Calculated properties

## RhNb3S6 [P-1]
DFT (r2SCAN) results
volume: 18 Å³ per atom

## Sr4Ca4Co7FeO24 [Cm]
r2SCAN+U results
volume: 11 Å³ per atom